At the r2SCAN+rVV10 level, triclinic C$_{13}$H$_{16}$AgClN$_{2}$ (P$\bar{1}$) shows an avg. Bader vol. (Ag) of 24.7 Å^3, an avg. Bader vol. (C) of 10.2 Å^3, an avg. Bader vol. (N) of 11.0 Å^3, an avg. Bader vol. (H) of 6.5 Å^3 and an avg. Bader vol. (Cl) of 31.8 Å^3.
According to r2SCAN, ErCuSn (P63/mmc) has an avg. Bader vol. (Er) of 16.9 Å^3, an avg. Bader vol. (Cu) of 17.9 Å^3 and an avg. Bader vol. (Sn) of 28.6 Å^3.
According to r2SCAN, CaAl (Cmcm) has an avg. Bader vol. (Ca) of 16.5 Å^3 and an avg. Bader vol. (Al) of 38.4 Å^3.
According to r2SCAN+rVV10, UPb₂SrSe₆ (R3) has an avg. Bader vol. (Sr) of 19.8 Å^3, an avg. Bader vol. (Pb) of 26.8 Å^3, an avg. Bader vol. (U) of 19.0 Å^3 and an avg. Bader vol. (Se) of 36.7 Å^3.
According to r2SCAN, tetragonal VFe$_{6}$Co (P4/mmm) has an avg. Bader vol. (V) of 10.2 Å^3, an avg. Bader vol. (Fe) of 12.0 Å^3 and an avg. Bader vol. (Co) of 12.0 Å^3.
According to r2SCAN+U, Ni2Rh3O8 (C2/m) has an avg. Bader vol. (Ni) of 9.7 Å^3, an avg. Bader vol. (Rh) of 10.9 Å^3 and an avg. Bader vol. (O) of 11.2 Å^3.
According to r2SCAN, orthorhombic TiFeCoNi (Pmmm) has an avg. Bader vol. (Ti) of 9.1 Å^3, an avg. Bader vol. (Fe) of 12.2 Å^3, an avg. Bader vol. (Co) of 13.0 Å^3 and an avg. Bader vol. (Ni) of 13.3 Å^3.
According to r2SCAN, tetragonal Co$_{2}$RuInC (P4/mmm) has an avg. Bader vol. (Co) of 11.0 Å^3, an avg. Bader vol. (Ru) of 15.2 Å^3, an avg. Bader vol. (In) of 15.1 Å^3 and an avg. Bader vol. (C) of 8.2 Å^3.
According to r2SCAN, orthorhombic Zr$_{4}$NiCu (Cmmm) has an avg. Bader vol. (Zr) of 18.1 Å^3, an avg. Bader vol. (Ni) of 20.0 Å^3 and an avg. Bader vol. (Cu) of 19.0 Å^3.
According to r2SCAN, cubic PtIn$_{6}$Si$_{2}$O$_{9}$ (Fm$\bar{3}$m) has an avg. Bader vol. (Pt) of 26.0 Å^3, an avg. Bader vol. (In) of 15.8 Å^3, an avg. Bader vol. (Si) of 2.8 Å^3 and an avg. Bader vol. (O) of 13.4 Å^3.
According to r2SCAN+U, tetragonal CaLaMo$_{2}$O$_{8}$ (I$\bar{4}$) has an avg. Bader vol. (Ca) of 11.9 Å^3, an avg. Bader vol. (La) of 17.4 Å^3, an avg. Bader vol. (Mo) of 10.4 Å^3 and an avg. Bader vol. (O) of 14.2 Å^3.
At the r2SCAN+U level, monoclinic Ag$_{3}$NiF$_{6}$ (P2$_{1}$/c) shows an avg. Bader vol. (Ag) of 17.3 Å^3, an avg. Bader vol. (Ni) of 8.4 Å^3 and an avg. Bader vol. (F) of 12.3 Å^3.
At the r2SCAN level, Mg14NbSn (Amm2) shows an avg. Bader vol. (Mg) of 16.7 Å^3, an avg. Bader vol. (Nb) of 61.7 Å^3 and an avg. Bader vol. (Sn) of 45.1 Å^3.
At the r2SCAN level, YIn2Sn2 (Cmcm) shows an avg. Bader vol. (Y) of 17.3 Å^3, an avg. Bader vol. (In) of 26.2 Å^3 and an avg. Bader vol. (Sn) of 30.2 Å^3.
At the r2SCAN level, orthorhombic La$_{2}$Zn$_{5}$Ge (Cmcm) shows an avg. Bader vol. (La) of 22.7 Å^3, an avg. Bader vol. (Zn) of 18.1 Å^3 and an avg. Bader vol. (Ge) of 27.6 Å^3.
At the r2SCAN level, SmCsO₂ (P6₃/mmc) shows an avg. Bader vol. (Cs) of 29.6 Å^3, an avg. Bader vol. (Sm) of 16.2 Å^3 and an avg. Bader vol. (O) of 16.2 Å^3.